First-principles data

compound, symmetry, functional, result
La3Co2, "R-3c, no. 167", r2SCAN, energy above the hull (EAH) 153 meV atom⁻¹; cohesion energy 4.16 eV atom⁻¹; D(E_F) 0.58 per eV per atom; bare Sommerfeld coefficient 6.85 mJ/(mol K²); D_calc 6.63 g/cm^3
Co2Ni, I4/mmm, r2SCAN, energy above the hull (EAH) 30 meV atom⁻¹; cohesion energy 4.69 eV atom⁻¹; D(E_F) 0.78 per eV per atom; bare Sommerfeld coefficient 5.52 mJ/(mol K²); D_calc 9.13 g/cm^3
YHf3Rh4, "R-3m, no. 166", r2SCAN, energy above the hull (EAH) 27 meV atom⁻¹; cohesion energy 6.52 eV atom⁻¹; D(E_F) 0.44 per eV per atom; bare Sommerfeld coefficient 8.32 mJ/(mol K²); D_calc 11.59 g/cm^3; formation energy with SOC -0.905 eV atom⁻¹
Ni6SbAs, P4/mmm, r2SCAN, energy above the hull (EAH) 68 meV atom⁻¹; cohesion energy 4.26 eV atom⁻¹; D(E_F) 0.88 per eV per atom; bare Sommerfeld coefficient 16.64 mJ/(mol K²); D_calc 9.54 g/cm^3; formation energy with SOC -0.090 eV atom⁻¹
MoMn2P, Cmcm, r2SCAN, energy above the hull (EAH) 29 meV atom⁻¹; cohesion energy 4.25 eV atom⁻¹; D(E_F) 0.59 per eV per atom; bare Sommerfeld coefficient 5.60 mJ/(mol K²); D_calc 7.63 g/cm^3
HfCo4Ni, "F-43m, no. 216", r2SCAN, energy above the hull (EAH) 97 meV atom⁻¹; cohesion energy 5.11 eV atom⁻¹; D(E_F) 1.15 per eV per atom; bare Sommerfeld coefficient 16.26 mJ/(mol K²); D_calc 10.56 g/cm^3; formation energy with SOC -0.130 eV atom⁻¹
NiZnGe, "F-43m, no. 216", r2SCAN, energy above the hull (EAH) 49 meV atom⁻¹; cohesion energy 3.50 eV atom⁻¹; D(E_F) 0.42 per eV per atom; bare Sommerfeld coefficient 2.94 mJ/(mol K²); D_calc 7.47 g/cm^3
CuGe3As4, "Pmn2_1, no. 31", r2SCAN, energy above the hull (EAH) 74 meV atom⁻¹; cohesion energy 3.37 eV atom⁻¹; D(E_F) 0.17 per eV per atom; bare Sommerfeld coefficient 3.20 mJ/(mol K²); D_calc 5.38 g/cm^3
BaPdAuGaSn, P4/nmm, r2SCAN, energy above the hull (EAH) 57 meV atom⁻¹; cohesion energy 3.82 eV atom⁻¹; D(E_F) 0.52 per eV per atom; bare Sommerfeld coefficient 6.05 mJ/(mol K²); D_calc 8.74 g/cm^3; formation energy with SOC -0.698 eV atom⁻¹
ScInPo2, "R-3m, no. 166", r²SCAN+rVV10, energy above the hull (EAH) 31 meV atom⁻¹; cohesion energy 3.68 eV atom⁻¹; D(E_F) 0.13 per eV per atom; bare Sommerfeld coefficient 1.24 mJ/(mol K²); D_calc 7.41 g/cm^3; formation energy with SOC -0.640 eV atom⁻¹
YCoSi3, "Cmmm, no. 65", r2SCAN, energy above the hull (EAH) 9 meV atom⁻¹; cohesion energy 5.19 eV atom⁻¹; D(E_F) 0.51 per eV per atom; bare Sommerfeld coefficient 5.95 mJ/(mol K²); D_calc 4.74 g/cm^3
Hf5C4O, C2/m, r2SCAN, energy above the hull (EAH) 15 meV atom⁻¹; cohesion energy 7.98 eV atom⁻¹; D(E_F) 0.22 per eV per atom; bare Sommerfeld coefficient 5.1 mJ/(mol K²); D_calc 12.83 g/cm^3; formation energy with SOC -1.464 eV atom⁻¹
Zr4RhC2, Cmcm, r2SCAN, energy above the hull (EAH) 56 meV atom⁻¹; cohesion energy 7.03 eV atom⁻¹; D(E_F) 0.39 per eV per atom; bare Sommerfeld coefficient 6.44 mJ/(mol K²); D_calc 7.19 g/cm^3
YCuGa3, "I4mm, no. 107", r2SCAN, energy above the hull (EAH) 0.0 meV atom⁻¹; cohesion energy 3.85 eV atom⁻¹; D(E_F) 0.24 per eV per atom; bare Sommerfeld coefficient 2.75 mJ/(mol K²); D_calc 6.84 g/cm^3
NdNiIn4, Cmcm, r2SCAN, energy above the hull (EAH) 3 meV atom⁻¹; D(E_F) 0.36 per eV per atom; bare Sommerfeld coefficient 5.10 mJ/(mol K²); D_calc 8.18 g/cm^3
YFe4Zn8, "I4/mmm, no. 139", r2SCAN, energy above the hull (EAH) 112 meV atom⁻¹; cohesion energy 2.75 eV atom⁻¹; D(E_F) 0.59 per eV per atom; bare Sommerfeld coefficient 17.9 mJ/(mol K²); D_calc 7.30 g/cm^3
NbFeOsGa, "F-43m, no. 216", r2SCAN, energy above the hull (EAH) 78 meV atom⁻¹; cohesion energy 5.71 eV atom⁻¹; D(E_F) 0.66 per eV per atom; bare Sommerfeld coefficient 6.28 mJ/(mol K²); D_calc 11.78 g/cm^3; formation energy with SOC -0.187 eV atom⁻¹
ScTi4N5, Immm, r2SCAN, energy above the hull (EAH) 13 meV atom⁻¹; cohesion energy 6.65 eV atom⁻¹; D(E_F) 0.37 per eV per atom; bare Sommerfeld coefficient 8.6 mJ/(mol K²); D_calc 5.19 g/cm^3
Ag2HgSnTeSe3, "Cm, no. 8", r²SCAN+rVV10, energy above the hull (EAH) 33 meV atom⁻¹; cohesion energy 2.87 eV atom⁻¹; D(E_F) 0.005 per eV per atom; bare Sommerfeld coefficient 0.096 mJ/(mol K²); D_calc 6.47 g/cm^3; formation energy with SOC -0.227 eV atom⁻¹
YNb2Ga2, "I4/mmm, no. 139", r2SCAN, energy above the hull (EAH) 85 meV atom⁻¹; cohesion energy 4.98 eV atom⁻¹; D(E_F) 1.02 per eV per atom; bare Sommerfeld coefficient 12.10 mJ/(mol K²); D_calc 7.01 g/cm^3
Zr2Ti3Sn4, P21/c, r2SCAN, energy above the hull (EAH) 0.0 meV atom⁻¹; cohesion energy 4.78 eV atom⁻¹; D(E_F) 0.70 per eV per atom; bare Sommerfeld coefficient 14.94 mJ/(mol K²); D_calc 7.16 g/cm^3; formation energy with SOC -0.508 eV atom⁻¹
MnPS4, C2/m, r²SCAN+rVV10, energy above the hull (EAH) 85 meV atom⁻¹; cohesion energy 3.69 eV atom⁻¹; D(E_F) 0.13 per eV per atom; bare Sommerfeld coefficient 1.80 mJ/(mol K²); D_calc 3.31 g/cm^3
Hf2Mn2In, "Cmmm, no. 65", r2SCAN, energy above the hull (EAH) 133 meV atom⁻¹; cohesion energy 4.40 eV atom⁻¹; D(E_F) 0.69 per eV per atom; bare Sommerfeld coefficient 8.15 mJ/(mol K²); D_calc 10.17 g/cm^3; formation energy with SOC -0.087 eV atom⁻¹
La2YPt3Ge4, "P-4m2, no. 115", r2SCAN, energy above the hull (EAH) 110 meV atom⁻¹; cohesion energy 5.48 eV atom⁻¹; D(E_F) 0.36 per eV per atom; bare Sommerfeld coefficient 8.4 mJ/(mol K²); D_calc 9.75 g/cm^3; formation energy with SOC -1.016 eV atom⁻¹